DFT results

When In2MoO5 (Pnma) is calculated with r2SCAN+U, the cell volume (32 atoms) is 397.4 Å³. We ran r2SCAN+D3(BJ)-ATM on InGa6P4Sb3 (Cm) and found that its cell volume is 673.5 Å³, its number of atoms in the cell is 28 and its volume per atom is 24.05 Å³. We ran DFT-r2SCAN on ScV2Ga4 (I4/mmm) and found that its cell volume (Z = 2) is 219.2 Å³. When Mo4SeTe7 (P3m1) is calculated with r2SCAN+rVV10, the cell volume is 301.5 Å³ and the number of atoms in the cell is 12.